| Compound | Space group | Method | Highest Γ-point phonon frequency including LO–TO splitting [cm-1] | Reststrahlen band width (Re ε < 0) within 770–1250 cm⁻¹ [cm-1] |
|---|---|---|---|---|
| Gd5C2Cl9 | P21/c | r2SCAN, with HSE06's ε∞ | 1195 | 0 |